Simulation summary

ErAgTe2 [P-421m], (001) surface, 9.4 Å film / PBEsol / spin polarisation near the Fermi level -69.86 % / largest spin moment on one atom 2.595 μB
Sc4ZrFe5 [P4/mmm] / r²SCAN+rVV10 / spin polarisation near the Fermi level -59.99 % / largest spin moment on one atom 2.688 μB